Computed values

DFT-PBEsol run on Ca2In4OS7 [R3m, rhombohedral] finished: cell volume (hexagonal axes, Z = 3) = 951.1 Å³, volume per atom = 22.64 Å³
r2SCAN+rVV10 run on CuIn2PSe2 [I-4m2, tetragonal] finished: volume of the unit cell = 295.8 Å³, number of formula units Z = 2
DFT-PBEsol run on Ag2Te2S [C2/m] finished: cell volume V (20 atoms) = 521.6 Å³
DFT-PBEsol run on HLaS2 [P2_1/m, monoclinic] finished: volume of the conventional unit cell = 171.1 Å³, number of formula units Z = 2, volume per atom = 21.39 Å³
r2SCAN+U run on Mn2NiO6Te [P2_1/c, monoclinic] finished: unit cell volume (20 atoms) = 216.0 Å³, volume per atom = 10.80 Å³
r2SCAN+rVV10 run on Li3YPu2Te6 [C2/m] finished: cell volume V = 702.5 Å³, number of atoms in the cell = 24
DFT-HSE06 run on lead scandium niobate (Pb2ScNbO6) [R-3, rhombohedral] finished: unit cell volume (hexagonal axes, 30 atoms) = 398.2 Å³, volume per atom = 13.27 Å³
DFT-PBEsol run on Ca2LiRh3 [R-3m, rhombohedral] finished: unit cell volume (hexagonal axes, Z = 3) = 312.0 Å³
DFT-r2SCAN run on Ga5Sc2Zn [P4/mmm, tetragonal] finished: unit cell volume = 132.9 Å³, number of atoms in the cell = 8
DFT-r2SCAN run on BaYB12 [P4/mmm] finished: unit cell volume (Z = 1) = 145.3 Å³
DFT-r2SCAN run on Lu2PbPt2 [P4/mbm, tetragonal] finished: unit cell volume (10 atoms) = 213.4 Å³
HSE12 run on AlNi2Sr [R-3m, rhombohedral] finished: cell volume V (hexagonal axes, 12 atoms) = 234.1 Å³
revPBE0+SOC run on cesium hexafluorohafnate (Cs2HfF6) [P-3m1, trigonal] finished: unit-cell volume = 198.8 Å³, number of atoms in the cell = 9, volume per atom = 22.09 Å³
r2SCAN+rVV10 run on O7SbVZr [Cc, monoclinic] finished: cell volume (40 atoms) = 538.8 Å³
r2SCAN+rVV10 run on NiSb5V3 [C2/m, monoclinic] finished: unit cell volume = 747.7 Å³, number of atoms in the cell = 36
DFT-PBEsol run on Rb2Nb3Tc3Te6 [P-6] finished: cell volume = 385.4 Å³, number of atoms in the cell = 14
DFT-r2SCAN run on MgNpS3 [P2_1/m, monoclinic] finished: conventional cell volume (Z = 2) = 209.8 Å³
DFT-PBEsol run on CSi6Sn5 [C2, monoclinic] finished: unit cell volume = 554.4 Å³, number of atoms in the cell = 24
EAM (force field) run on TaTiW4 [Cmmm, orthorhombic] finished: volume of the conventional unit cell = 196.5 Å³, number of formula units Z = 2
r2SCAN+U+rVV10 run on Bi2CuF12 [P-1] finished: unit cell volume (15 atoms) = 198.9 Å³, volume per atom = 13.26 Å³
PET-OMat-S (machine-learned potential) run on CdNi2Ru [Fm-3m, cubic] finished: volume of the conventional unit cell (Z = 4) = 221.6 Å³
DFT (LDA) run on PRh3Y [I4mm, tetragonal] finished: volume of the unit cell (10 atoms) = 157.4 Å³
DFT (LDA) run on AlHf4Pb [I422, tetragonal] finished: volume of the conventional unit cell = 247.0 Å³, number of formula units Z = 2, volume per atom = 20.58 Å³
DFT-PBE run on O6SnSr2Ti [P4/mmm, tetragonal] finished: volume of the unit cell (10 atoms) = 130.7 Å³
HSE06+D3 run on C6H4BrNO [P21/c] finished: volume of the unit cell = 647.0 Å³, number of atoms in the cell = 52
DFT-r2SCAN run on Y2Pt5Zn5 [Pmmm] finished: unit cell volume (Z = 1) = 205.8 Å³
DFT (LDA) run on As3Ga5N2 [Imm2, orthorhombic] finished: unit cell volume (20 atoms) = 344.2 Å³, volume per atom = 17.21 Å³
DFT-r2SCAN run on AlCa2FeO3P [P4/nmm, tetragonal] finished: volume of the unit cell (Z = 2) = 204.8 Å³
DFT-r2SCAN run on YMn2O4 [I41/a] finished: unit cell volume (28 atoms) = 311.9 Å³
mBEEF run on MgCd2HgS2Se2 [Pm] finished: conventional cell volume (8 atoms) = 213.8 Å³
PET-OMat-S (machine-learned potential) run on Li2Sn [Fm-3m] finished: unit cell volume (12 atoms) = 280.6 Å³
DFT-PBEsol run on hcp Al [P63/mmc] finished: conventional cell volume (2 atoms) = 32.57 Å³